Calculated properties

Ga4P3As (Pmm2) was studied in PET-OMat-S (machine-learned potential), where its unit-cell volume (8 atoms) equals 172.4 Å³.